Calculated properties

Compound	Space group	Method	Result
KBr3	R-3m	HSE06+D3	unit cell volume (hexagonal axes) 375.8 Å³; number of formula units Z 3
elpasolite Rb2NaYF6	Fm-3m	r²SCAN	unit cell volume 688.4 Å³; number of atoms in the cell 40
Li2BaSiO4 (lithium barium orthosilicate)	No. 121	PBEsol+D3(BJ)	unit cell volume 190.7 Å³; number of formula units Z 2
TaMo5	No. 2	PET-MAD-S 1.6 (machine-learned potential)	unit cell volume (Z = 1) 96.48 Å³